With SCAN0, we obtain for C18H10Br2N2O4 (P21/c, #14) a computed lowest direct bandgap of 0.515 eV. With HSE06, we obtain for CdK2SiTe4 (I-42m, #121) (+3% biaxial strain in the (110) plane) a computed lowest direct bandgap of 1.982 eV, a strain energy E_s of 7.598 meV atom⁻¹ and an average in-plane normal stress (+ tensile, − compressive) of 1.146 GPa. Calculations on CuAg3Cl4 (I-42m, #121) (+3.6% biaxial strain in the (100) plane) with HSE06 yield a computed lowest direct bandgap of 2.119 eV, a strain energy E_s of 2.885 meV atom⁻¹ and an average in-plane normal stress (+ tensile, − compressive) of 0.502 GPa. Calculations on Hg2Cd2MgTe5 (Cm, #8) with HSE06 yield a computed lowest direct bandgap of 1.126 eV.